DFT results

Ti2MnSr3O9 (P-3m1, No. 164) was studied in r²SCAN+U, where its quadrupole coupling size (Ti) equals 0.478 MHz and its highest NQR line (Ti) equals 0.102 MHz.

Within r²SCAN+rVV10, La8Ge3AsTe4 (R-3m) is found to have a band centre from the Fermi level (filled shells, Te 5s) of -11.63 eV, an electrons per atom (filled shells, Te 5p) of 4.5 and a band centre from the Fermi level (filled shells, Te 5p) of -3.37 eV.

Ag2CaBaTe2F2 (P4mm, No. 99) was studied in PET-MAD-S 1.6 (machine-learned potential), where its lowest optical phonon at the zone centre (negative if imaginary) equals 52.71 cm⁻¹.

HfSn3S3Se5 (P3m1, No. 156) ((0001)-plane biaxial strain: +2%, cell clamped out of plane) was studied in r²SCAN+rVV10, where its median energy of the optical transitions equals 4.796 eV, its energy relative to the unstrained cell equals 9.008 meV/atom and its mean in-plane stress, positive in tension equals 2.847 GPa.

Within DFT-r2SCAN, Ru2NiSc3 (Cmmm, No. 65) is found to have a states at the Fermi level of 0.44 per eV per atom.

Within DFT-r2SCAN, MgCu2SiO4 (C2/m, No. 12) (remark: without LO-TO splitting) is found to have a highest zone-center phonon of 790 cm⁻¹.

Within r²SCAN+U, cobalt pyroborate (P-1, No. 2) is found to have a highest phonon frequency of 1550 cm-1, a highest longitudinal phonon frequency at gamma of 1526 cm-1, a mean phonon frequency of 530 cm-1, a Debye temperature of the mean phonon frequency of 1016 K, a widest phonon gap of 182 cm-1 and a zero point energy of 98.5 meV/atom.

F-43m InAs(100) on P42/nmc HgI2(001) was studied in r²SCAN+rVV10, where its work of separation equals 0.34 J/m², its shortest distance across equals 3.34 Å and its interface dipole equals 0.41 eV.